Q: What does DFT-r2SCAN give for AlSi6 [No. 164]?
A: The net moment is 0.00 μB/formula unit.

Q: What does DFT-r2SCAN give for Ba2Y2S5 [No. 63]?
A: The net moment is 0.00 μB/formula unit.

Q: What does DFT-HSE06 give for InV4NiSe8 [No. 216] (remark: doubtful; another spin order may be lower)?
A: The net moment is 5.03 μB/formula unit.

Task: estimate the DFT-r2SCAN result for Ba3(PSe4)(PO4) [No. 2].
Answer: net moment 0.00 μB/formula unit

Task: estimate the DFT-PBEsol result for LaGdCuO4 [Cmcm] (remark: other calculations of this phase find no net moment).
Answer: net moment 7.00 μB/formula unit

Q: What does DFT-r2SCAN give for marcasite-type iron diphosphide [No. 58]?
A: The net moment is 0.00 μB/formula unit.

Q: What does PBE0 give for chromite (FeCr2O4) (remark: in its own antiferromagnetic order)?
A: The net moment is 0.00 μB/formula unit.

Task: estimate the DFT-PBEsol result for Sr4MnO6 [No. 167].
Answer: net moment 0.00 μB/formula unit

Q: What does r2SCAN+rVV10 give for Sc5Te2 [No. 12] (remark: the magnetic order is undecided)?
A: The net moment is 1.8 μB/formula unit.

Q: What does DFT-r2SCAN give for Sr2ZnNpS5 [No. 36]?
A: The net moment is 0.00 μB/formula unit.

Task: estimate the DFT-PBEsol result for MnMo3P4 [P-6m2] (remark: another spin order may be lower).
Answer: net moment 0.55 μB/formula unit

Task: estimate the DFT-r2SCAN result for Cu6NiS7 [R3].
Answer: net moment 0.90 μB/formula unit